r2SCAN with HSE06 band edges run on MgPdPt2O6 (Cmmm, No. 65), substitutional Li impurity at the Mg site, in equilibrium with the competing phases the host would decompose into finished: defect formation energy of the 0 charge state for E_F at the valence band edge = 1.66 eV, defect formation energy of the -1 charge state for E_F at the valence band edge = 1.77 eV
PET-MAD-S 1.6 (machine-learned potential) run on Cu3W13 (Amm2) finished: shear modulus (VRH average) = 97.89 GPa, VRH Young's modulus = 258.4 GPa, Poisson's ratio ν_H in the Hill approximation = 0.320, longitudinal wave velocity of the polycrystalline aggregate = 4.597 km/s, transverse wave speed c_T in a polycrystalline solid = 2.364 km/s, Debye temperature (elastic) = 317.6 K